Q: What does DFT (r2SCAN) give for the (110) ullmannite-type IrSbSe surface (top layer Se, then Ir₂SbSe)?
A: The outward displacement of the outermost Se atoms relative to the slab centre is -0.17 Å.

Q: What does DFT (r2SCAN) give for the (110) Cu₇Al surface (Fm3̄m) (top layer half a layer of Cu, then Cu₃Al)?
A: The outward displacement of the outermost Cu atoms relative to the slab centre is -0.21 Å.

Q: What does DFT (r2SCAN) give for the (010) Ba₂YAg₅S₆ surface (C2/m) (top layer Ba₂YAg₅S₆, then Ba₂YAg₅S₆)?
A: The outward displacement of the outermost Ba atoms relative to the slab centre is -0.10 Å and the outward displacement of the outermost Y atoms relative to the slab centre is -0.49 Å.

Task: estimate the DFT (r2SCAN) result for the (011) surface plane of antimony tetroxide (SbO₂) (Pnna) (top layer 0.5 O (out of 2 O), then half a layer of Sb, 1.5 O (out of 2 O) and Sb).
Answer: outward displacement of the outermost O atoms relative to the slab centre 0.69 Å

Task: estimate the r²SCAN+rVV10 result for the (11̄0) Cd(H₂PO₃)₂·H₂O surface (P1̄) (top layer H (out of HO), then H, O (out of HO) and O).
Answer: outward displacement of the outermost H atoms relative to the slab centre 0.08 Å

Q: What does DFT (r2SCAN) give for the (100) SrIrP surface (P2₁3) (top layer Ir, then Sr)?
A: The outward displacement of the outermost Ir atoms relative to the slab centre is -0.13 Å.

Q: What does DFT (r2SCAN) give for the (110) surface of Ca3Ga2P4 (C2/c) (ending in Ca over P)?
A: The outward displacement of the outermost Ca atoms relative to the slab centre is -0.20 Å.

Q: What does DFT (r2SCAN) give for the (100) GaTa₄Se₈ surface (F4̄3m) (top layer 4 Se, then 2 Ta)?
A: The outward displacement of the outermost Se atoms relative to the slab centre is 0.06 Å.